First-principles data

BaLaIrO₆ (space group P312, trigonal) by r2SCAN => conventional cell volume (9 atoms) 156.7 Å³
Rb₂FeF₅ (space group P4/mmm, tetragonal) by r2SCAN+U => conventional cell volume 153.0 Å³, number of formula units Z 1
MnFeNi (space group Imm2, orthorhombic) by PBEsol (remark: doubtful) => conventional cell volume (Z = 2) 60.76 Å³
Zr3Ti3NiAl2 (space group Amm2) by LDA => conventional cell volume 311.8 Å³, number of formula units Z 2
PbZn(BO3)I (space group P3) by r2SCAN => conventional cell volume (Z = 1) 149.9 Å³
hexagonal GaN by PET-OMat-S (machine-learned potential) => conventional cell volume (Z = 2) 47.02 Å³, volume per atom 11.76 Å³
SrCo₂As₂ (space group I4/mmm, tetragonal) by HSE06 (remark: doubtful: it relaxed to a cell whose proportions differ from the given one's by over 8%) => conventional cell volume (10 atoms) 175.0 Å³
Sr₇CaP₄ (space group R3m, rhombohedral) by r2SCAN+SOC => conventional cell volume (hexagonal axes) 1509 Å³, number of atoms in the cell 36
Pr₃AlN (space group Pm3̄m, cubic) by r2SCAN => conventional cell volume 128.4 Å³, number of formula units Z 1
Sr₂HfZrO₆ (space group P4/m, tetragonal) by PBEsol => conventional cell volume (10 atoms) 136.3 Å³
Ta₄IrZn₃ (space group Pmmm, orthorhombic) by HISS => conventional cell volume 126.1 Å³, number of atoms in the cell 8
HfNiSi₂ (space group Cmcm, orthorhombic) by PBEsol => conventional cell volume (16 atoms) 225.9 Å³
Ni4Co (space group I4/m) by MEAM (force field) => conventional cell volume (10 atoms) 109.8 Å³
KFeAsO₄ (space group P2₁2₁2₁, orthorhombic) by PBE+U => conventional cell volume (28 atoms) 468.2 Å³
BaAl2ZrO6 (space group P4/mmm) by LAK => conventional cell volume (Z = 1) 107.0 Å³
NbVO₅ (space group Pnma, orthorhombic) by r2SCAN => conventional cell volume 413.3 Å³, number of atoms in the cell 28, volume per atom 14.76 Å³
CaPd₂In₇ (space group I4/mmm, tetragonal) by PET-OMat-S (machine-learned potential) => conventional cell volume 478.4 Å³, number of formula units Z 2
BaRhAg₂ (space group R3̄m, rhombohedral) by HSE03+SOC => conventional cell volume (hexagonal axes, 12 atoms) 307.9 Å³
SrCdCr₂O₈ (space group I4̄m2, tetragonal) by PET-OMAD-S (machine-learned potential) => conventional cell volume 336.6 Å³, number of atoms in the cell 24, volume per atom 14.03 Å³
AlGa₃P₄ (space group P4̄3m, cubic) by PBEsol => conventional cell volume 161.5 Å³, number of atoms in the cell 8, volume per atom 20.19 Å³
HfZr2GeO8 (space group P-4m2) by PBEsol => conventional cell volume (Z = 1) 129.6 Å³
BaPtZn3 (space group I4mm) by r2SCAN+SOC => conventional cell volume (10 atoms) 213.2 Å³, volume per atom 21.32 Å³
Ca₂NI (space group P6₃/mmc, hexagonal) by CHGNet 0.3.0 (machine-learned potential) => conventional cell volume (Z = 2) 187.3 Å³
C₁₆H₁₅FN₂Pd (space group C2/c, monoclinic) by r2SCAN+rVV10 => conventional cell volume 1382 Å³, number of formula units Z 4